First-principles data

IrFeSr2O6 (P4/mmm) | r2SCAN | maximum local moment m_max: 3.55 μ_B | magnetic polarization J: 0.61 T | absolute spin polarisation at the Fermi level: 55 % | energy of the lowest non-ferromagnetic order relative to the ferromagnetic state: 8 meV per magnetic atom
Li2FeSiO4 (P-42c) | r2SCAN+U | maximum local moment m_max: 3.45 μ_B | magnetic polarization J: 0.00 T | energy of the lowest non-ferromagnetic order relative to the ferromagnetic state: -23 meV per magnetic atom
Sc3Ti2Ga4 (P63/mcm) | PBE | maximum local moment m_max: 0.79 μ_B | magnetic polarization J: 0.18 T | absolute spin polarisation at the Fermi level: 6 % | energy of the lowest non-ferromagnetic order relative to the ferromagnetic state: 9 meV per magnetic atom
MnLi2F4 (Cmmm) | PBE | maximum local moment m_max: 4.10 μ_B | magnetic polarization J: 0.00 T | energy of the lowest non-ferromagnetic order relative to the ferromagnetic state: -13 meV per magnetic atom
CrRb2Cl4 (I4/mmm) | r2SCAN+U (remark: the magnetic order is undecided) | maximum local moment m_max: 3.52 μ_B | magnetic polarization J: 0.23 T | absolute spin polarisation at the Fermi level: 100 % | energy of the lowest non-ferromagnetic order relative to the ferromagnetic state: 0.0 meV per magnetic atom; vs measured: ordered moment = 3.8 μB (K2NiF4 type, for Cr, 4.3 K, neutron scattering); CrRb2Cl4 (phase not stated): saturation magnetisation = 0.227 T
Co2Sr3O5Cl2 (I4/mmm) | r2SCAN | maximum local moment m_max: 2.52 μ_B | magnetic polarization J: 0.00 T
KNiH3 (Pm-3m) | r2SCAN+rVV10 | maximum local moment m_max: 1.10 μ_B | magnetic polarization J: 0.00 T | energy of the lowest non-ferromagnetic order relative to the ferromagnetic state: -218 meV per magnetic atom
CrLi4H4O (I4/m) | r2SCAN | maximum local moment m_max: 1.47 μ_B | magnetic polarization J: 0.00 T | energy of the lowest non-ferromagnetic order relative to the ferromagnetic state: -142 meV per magnetic atom
ordered MnCu2Ga0.5Al0.5 (P4/mmm) | r2SCAN | maximum local moment m_max: 3.78 μ_B | magnetic polarization J: 0.87 T | absolute spin polarisation at the Fermi level: 6 % | energy of the lowest non-ferromagnetic order relative to the ferromagnetic state: 47 meV per magnetic atom
Mn2Pd5Ge (P4/mmm) | PBE | maximum local moment m_max: 4.02 μ_B | magnetic polarization J: 0.02 T | absolute spin polarisation at the Fermi level: 20 % | energy of the lowest non-ferromagnetic order relative to the ferromagnetic state: -61 meV per magnetic atom
MgCoGe (P4/nmm) | r2SCAN (remark: the magnetic order is undecided) | maximum local moment m_max: 0.37 μ_B | magnetic polarization J: 0.00 T | absolute spin polarisation at the Fermi level: 0.0 % | energy of the lowest non-ferromagnetic order relative to the ferromagnetic state: -1 meV per magnetic atom
Ag4GdSi2 (Cmmm) | r2SCAN | maximum local moment m_max: 7.11 μ_B | magnetic polarization J: 0.00 T | absolute spin polarisation at the Fermi level: 0.0 % | energy of the lowest non-ferromagnetic order relative to the ferromagnetic state: -12 meV per magnetic atom